Compound, Space group, Theory, Remark, E − E(I-42m ordering) [meV per atom]
MgLi2SiS4, Aem2, DFT-HSE06, doubtful: it includes the strain energy of another functional's geometry, 162.9
Cu2CrSe4, Aem2, mBEEF, doubtful: it includes the strain energy of another functional's geometry, 116.0
Cu3AsS4, Pmm2, PET-OMat-S (machine-learned potential), -, 64.70